Simulation summary

DFT-PBEsol gives MgZnHg<sub>2</sub>STe<sub>3</sub> in Pm a cell volume of 239.2 Å³ and a number of atoms in the cell of 8.
PW91 predicts that B2 MgAu in Pm-3m has a cell volume of 36.14 Å³ and a number of formula units Z of 1.
PET-OMat-S (machine-learned potential) predicts that Cd2Hg3Se2S3 in Cm has a unit-cell volume of 562.7 Å³ and a number of formula units Z of 2.
DFT-r2SCAN gives Ga<sub>2</sub>B<sub>3</sub>P<sub>5</sub> in Imm2 a unit cell volume (20 atoms) of 294.2 Å³.
PBE+D4 predicts that body-centered cubic sodium has a cell volume V of 74.97 Å³ and a number of atoms in the cell of 2.
r2SCAN+U gives Cs<sub>2</sub>TlNpCl<sub>6</sub> in Pmmn a conventional cell volume of 789.8 Å³ and a number of atoms in the cell of 20.
DFT-PBEsol gives Al<sub>4</sub>Se<sub>4</sub>TeS in Pmm2 a volume of the conventional unit cell of 547.0 Å³ and a number of formula units Z of 2.
MS-B86bl gives Ta<sub>2</sub>NiAl<sub>3</sub> in R-3m a unit cell volume (hexagonal axes, 18 atoms) of 264.2 Å³.
DFT-PBEsol gives ordered IrSi<sub>0.25</sub>Ge<sub>0.75</sub> in R3 a volume of the unit cell (hexagonal axes) of 338.1 Å³ and a number of atoms in the cell of 24.
vdW-DF2 gives SrCrF6 in R-3m a volume of the unit cell (hexagonal axes) of 318.1 Å³ and a number of atoms in the cell of 24.
r2SCAN+rVV10 predicts that SrPb2SnTeSe2S in Pmmm has a conventional cell volume (8 atoms) of 237.8 Å³.
r2SCAN+rVV10 gives CdIBr in P3m1 a unit cell volume (Z = 1) of 96.84 Å³ and a volume per atom of 32.28 Å³.